First-principles data

We ran hybrid DFT (HSE06) on AgCu2PS4 in #31 (temperature: 300) and found that its lattice contribution to the thermal conductivity at 300 K, maximum over all directions (Boltzmann transport, HSE06) is 1.18 W/m-K, its isotropic average of κ_l at 300 K in the absence of isotopic disorder (HSE06 Boltzmann transport calculation) is 1.14 W/m-K, its 4ph share of the total scattering rate of heat-carrying phonons at 300 K (HSE06 phonon BTE) is 22.5 %, its phonon mean free path at which the normalized cumulative κ_L reaches 0.5 (BTE with HSE06, T = 300 K) is 67.7 nm, its lattice thermal conductivity κ_a at 300 K (Boltzmann transport, HSE06 hybrid functional) is 1.18 W/m-K and its bb component of the lattice thermal conductivity tensor at 300 K (BTE with HSE06 force constants) is 1.07 W/m-K.